[PBEsol] Ni3Pt2Pd2 (Cmmm): unit cell volume = 187.3 Å³, number of atoms in the cell = 14
[PET-OMat-S (machine-learned potential)] La5Sn3 (P63/mcm): unit cell volume = 549.1 Å³, number of formula units Z = 2
[r2SCAN] NiHoSb (F-43m): unit cell volume (12 atoms) = 248.9 Å³, volume per atom = 20.74 Å³
[PBEsol] Hg2TeS (P1): unit cell volume = 321.4 Å³, number of formula units Z = 3, volume per atom = 26.78 Å³
[PBEsol] CoTi5 (P4/mmm): unit cell volume (Z = 1) = 91.44 Å³, volume per atom = 15.24 Å³
[r2SCAN] InCu2Au (P3m1): unit cell volume = 64.33 Å³, number of formula units Z = 1, volume per atom = 16.08 Å³
[MS0] SnV3C2 (P6_3/mmc): unit cell volume (12 atoms) = 140.6 Å³
[r2SCAN] SnSm2Sb (R-3m): unit cell volume (hexagonal axes, 12 atoms) = 379.0 Å³, volume per atom = 31.58 Å³
[HSE06+D3] BiLaO4 (P2/c): unit cell volume (12 atoms) = 172.0 Å³
[PBEsol] Hf2AuAg (Pmma): unit cell volume (8 atoms) = 149.7 Å³, volume per atom = 18.72 Å³
[r2SCAN] Lu7Y8MnO32 (P1): unit cell volume = 596.6 Å³, number of atoms in the cell = 48
[PBEsol] Al11Ta2Ti3 (P4mm): unit cell volume (Z = 1) = 250.0 Å³
[optB88-vdW] CaGa2Se4 (I422): unit cell volume (Z = 2) = 357.2 Å³
[r2SCAN] Ga2Cu2Er (I4/mmm): unit cell volume (Z = 2) = 165.8 Å³, volume per atom = 16.58 Å³
[PET-OMAD-S (machine-learned potential)] Cd2SeTe (P-4m2): unit cell volume (4 atoms) = 124.4 Å³, volume per atom = 31.10 Å³
[PET-OMat-S (machine-learned potential)] RhNaRb2F6 (Fm-3m): unit cell volume = 643.5 Å³, number of atoms in the cell = 40
[vdW-DF3-opt2] AlBN2 (Pmc2_1): unit cell volume (Z = 2) = 65.23 Å³, volume per atom = 8.154 Å³
[r2SCAN] La4GaCBi (Cmcm): unit cell volume = 866.9 Å³, number of atoms in the cell = 28
[AM05] face-centered cubic lithium: unit cell volume = 83.20 Å³, number of atoms in the cell = 4
[rigid-ion Morse (force field)] Ba2SrZn3O6 (C2): unit cell volume (Z = 2) = 394.5 Å³
[HSE06] Zn2MgN2 (I-4m2): unit cell volume = 156.0 Å³, number of atoms in the cell = 10
[r2SCAN] Tl2TcSc6 (P-62m): unit cell volume = 203.8 Å³, number of formula units Z = 1
[rigid-ion Morse (force field)] Li8TiO6 (P63cm): unit cell volume (30 atoms) = 293.0 Å³
[r2SCAN] GaIn3Pd4 (Pm-3m): unit cell volume = 154.2 Å³, number of formula units Z = 1